With DFT-r2SCAN, we obtain for orthorhombic B₂Cd₃O₆ (Pnnm) a K/G of 3.04, a longitudinal sound velocity of 5.61 km s⁻¹, a vt of 2.68 km s⁻¹, an average sound speed v_avg of 3.02 km s⁻¹, a ΘD of 395 K and a minimum lattice thermal conductivity of 1.2 W m-1 K-1.
Calculations on monoclinic Ca₃In₂Zn₄ (C2/m) with DFT-r2SCAN (remark: metallic, and in good metals electrons carry most of the heat) yield a K/G of 1.52, a longitudinal sound velocity of 4.20 km s⁻¹, a vt of 2.49 km s⁻¹, an average sound speed v_avg of 2.76 km s⁻¹, a ΘD of 289 K and a minimum lattice thermal conductivity of 0.63 W m-1 K-1.
Calculations on CaSiB (P-6m2) with DFT-r2SCAN (remark: metallic, and in good metals electrons carry most of the heat) yield a K/G of 1.14, a longitudinal sound velocity of 8.83 km s⁻¹, a vt of 5.62 km s⁻¹, an average sound speed v_avg of 6.18 km s⁻¹, a ΘD of 732 K and a minimum lattice thermal conductivity of 1.8 W m-1 K-1.
Calculations on tetragonal GeMn₂Zn (P4/mmm) with DFT-r2SCAN (remark: metallic, and in good metals electrons carry most of the heat) yield a K/G of 1.46, a longitudinal sound velocity of 5.02 km s⁻¹, a vt of 3.01 km s⁻¹, an average sound speed v_avg of 3.33 km s⁻¹, a ΘD of 410 K and a minimum lattice thermal conductivity of 1.1 W m-1 K-1.